Within MACE-MPA-0+D3(BJ) (machine-learned potential), a sheet of HfZrS4 (C2/m) (1 layer) is found to have an energy of cleavage of 0.42 J m⁻².
Within r²SCAN+rVV10, a two-dimensional crystal of Janus SnSSe (P3m1) (1-layer slab) is found to have an energy of cleavage of 0.27 J m⁻².
A two-dimensional crystal of ordered GeS0.5Se0.5 (P2_1/m) (2-layer slab) was studied in rev-vdW-DF2, where its energy of cleavage equals 0.55 J m⁻².
Within MACE-MPA-0+D3(BJ) (machine-learned potential), a two-dimensional crystal of beta-PbO (3-layer slab) is found to have an energy of cleavage of 0.48 J m⁻².
Within r²SCAN+rVV10, a sheet of WMoSeTe3 (P21/m) (2 layers) is found to have an energy of cleavage of 0.35 J m⁻².
Within DFT (LDA), a sheet of H2CdO2 (P-3m1) (1 layer) is found to have an energy of cleavage of 0.86 J m⁻².
A sheet of TaSnS4 (P2/m) (1 layer) was studied in DFT (LDA), where its energy of cleavage equals 0.34 J m⁻².
Within PBE+D3(BJ), a sheet of Pb2Sn2S3Se3 (C2/m) (1 layer) is found to have an energy of cleavage of 0.42 J m⁻².
A two-dimensional crystal of O1-NiO2 (1-layer slab) was studied in vdW-DF, where its energy of cleavage equals 0.41 J m⁻².
Within PBE+D3(BJ), a sheet of NbBiCl (P3m1) (1 layer) is found to have an energy of cleavage of 0.47 J m⁻².
A two-dimensional crystal of HfPtS2Se2 (Pm) (2-layer slab) was studied in r²SCAN+D3(BJ), where its energy of cleavage equals 0.40 J m⁻².
A two-dimensional crystal of rhombohedral Bi2Se3 (1-layer slab) was studied in DFT (LDA), where its energy of cleavage equals 0.28 J m⁻².